[DFT-PBEsol] rock-salt CsF (Fm-3m): orientation-averaged linear thermal expansion coefficient α_L(300 K) = 34.73 ppm/°C, thermodynamic Grüneisen parameter γ_th at 300 K = 1.776, isobaric heat capacity at 300 K = 51.30 J/(mol K), S(298.15 K) = 92.40 J/(mol K) [observed: linear thermal expansion coefficient 32 10⁻⁶/K (NaCl type), Grüneisen parameter 1.49 (NaCl structure, 298 K, thermal expansion data), heat capacity 50.7 J/(mol K) (298 K), standard entropy 92.8 J/(mol K) (298 K)]